Computed values

hexagonal BN(0001) on a cubic SiC2N4(111) substrate; r2SCAN+rVV10 with HSE06 band edges; valence offset (film less substrate): -0.58 eV; conduction offset (film less substrate): -0.63 eV